First-principles data

PbVNi2 (I4/mmm) by r2SCAN => unit-cell volume 270.9 Å³, number of formula units Z 4
Sr2H4SeS3 (Cm) by HSE06+D3(BJ) => unit-cell volume (Z = 2) 427.5 Å³
ZrBa2S2Se2 (I4/mmm) by r2SCAN => unit-cell volume (14 atoms) 410.5 Å³, volume per atom 29.32 Å³
InGaMgO4 (R3m) by PET-OMat-S+D3(BJ) (machine-learned potential) => unit-cell volume (hexagonal axes, 21 atoms) 249.1 Å³
In2GaNaCl6 (R-3) by r2SCAN+SOC => unit-cell volume (hexagonal axes) 779.7 Å³, number of atoms in the cell 30, volume per atom 25.99 Å³
MoWSe2Te2 (P-6m2) by rev-vdW-DF2 => unit-cell volume (6 atoms) 137.1 Å³, volume per atom 22.86 Å³
AcGeRuO6 (P-31c) by r2SCAN => unit-cell volume 243.5 Å³, number of formula units Z 2
MgSiS3 (Cc) by PET-OMAD-S+D3(BJ) (machine-learned potential) => unit-cell volume 416.2 Å³, number of formula units Z 4
RbSbTeO6 (P312) by r2SCAN => unit-cell volume 152.5 Å³, number of formula units Z 1
tetragonal SrC2 (I4/mmm) by PBEsol => unit-cell volume 110.6 Å³, number of atoms in the cell 6, volume per atom 18.44 Å³
TlPF6 (Pa-3) by r2SCAN+rVV10 => unit-cell volume 452.8 Å³, number of formula units Z 4
TaNbP2O10 (Pm) by PBEsol => unit-cell volume (14 atoms) 187.1 Å³, volume per atom 13.36 Å³
Si5C2O14 (P-4n2) by PBE0 => unit-cell volume (Z = 2) 630.8 Å³
GaPdMg (P6_3/mmc) by r2SCAN => unit-cell volume (6 atoms) 96.96 Å³
ZrPtPd2 (Cmcm) by PBEsol => unit-cell volume (16 atoms) 252.2 Å³
CuLaOS (P4/nmm) by MS0 => unit-cell volume (8 atoms) 134.2 Å³, volume per atom 16.78 Å³
Mg2Ti4CN (P-3m1) by PET-OMAD-S (machine-learned potential) => unit-cell volume 116.9 Å³, number of formula units Z 1
MnReO5 (I-4) by r2SCAN => unit-cell volume 780.6 Å³, number of formula units Z 8
hexagonal GaTe by rVV10 => unit-cell volume (8 atoms) 253.5 Å³
ZnAu (R-3m) by vdW-DF-cx => unit-cell volume (hexagonal axes, 6 atoms) 95.77 Å³, volume per atom 15.96 Å³
Pb2SSe (P4/mmm) by PBE => unit-cell volume 114.0 Å³, number of formula units Z 1, volume per atom 28.51 Å³
AgTlSe (P4/nmm) by r2SCANh => unit-cell volume (6 atoms) 155.5 Å³, volume per atom 25.91 Å³
ScLuTe2 (R-3m) by PBEsol => unit-cell volume (hexagonal axes) 306.0 Å³, number of atoms in the cell 12
GaCu3Pt4 (I4/mmm) by r2SCAN => unit-cell volume (16 atoms) 219.0 Å³
Nb2YLaO8 (I-4) by PBEsol => unit-cell volume (Z = 2) 311.5 Å³, volume per atom 12.98 Å³
MnP-type IrSi by rVV10 => unit-cell volume (8 atoms) 118.5 Å³
Cd2SnSiP4 (Ama2) by PET-MAD-S 1.6 (machine-learned potential) => unit-cell volume 749.5 Å³, number of formula units Z 4
TiSnBa2O6 (Fm-3m) by PBE => unit-cell volume 548.3 Å³, number of atoms in the cell 40
NaPF6 (Fm-3m) by PBE => unit-cell volume (32 atoms) 490.1 Å³
MoO3 (Pc) by r2SCAN => unit-cell volume (Z = 4) 216.3 Å³
rock-salt YAs (Fm-3m) by PBEsol => unit-cell volume (8 atoms) 189.9 Å³
PbMgO3 (R-3) by r2SCAN => unit-cell volume (hexagonal axes, 30 atoms) 365.7 Å³, volume per atom 12.19 Å³